First-principles data

Sr2MgBi2 [Cmc21]
functional: PET-OMat-S (machine-learned potential)
unit cell volume: 732.0 Å³
number of atoms in the cell: 20

zinc-blende CdS [F-43m]
functional: GGA-PBEsol
unit cell volume: 198.6 Å³
number of formula units Z: 4

Hf2Pt2S6TeSe [P1]
functional: rVV10
conventional cell volume: 267.9 Å³
number of formula units Z: 1

ordered CGe0.5Si0.5 [R3m]
functional: r²SCAN
volume of the unit cell (hexagonal axes): 294.3 Å³
number of atoms in the cell: 24

Li2(N3)Cl [P21/m]
functional: GGA-PBE
cell volume (Z = 2): 217.6 Å³
volume per atom: 18.13 Å³

ZnHg4S4Te [I-4]
functional: HSE
cell volume (20 atoms): 523.6 Å³
volume per atom: 26.18 Å³

MgCd3O4 [P-43m]
functional: RPBE
volume of the conventional unit cell: 128.8 Å³
number of formula units Z: 1
volume per atom: 16.11 Å³

LuGaO3 [P21/c]
functional: r2SCANh
cell volume V: 530.8 Å³
number of formula units Z: 8
volume per atom: 13.27 Å³